DFT results

- MgAg6Sn2 (P4_2/mnm): DFT (r2SCAN) electrons per atom (filled shells, Ag 4d) 9.8, band centre from the Fermi level (filled shells, Ag 4d) -5.18 eV, electrons per atom (filled shells, Sn 5s) 1.7, band centre from the Fermi level (filled shells, Sn 5s) -7.61 eV, electrons per atom (filled shells, Sn 5p) 3.5, band centre from the Fermi level (filled shells, Sn 5p) -3.29 eV
- Ti4NiIr3 (I4/mmm), 193Ir Mössbauer effect: DFT (r2SCAN) mean isomer shift against Ir metal 1.65 mm/s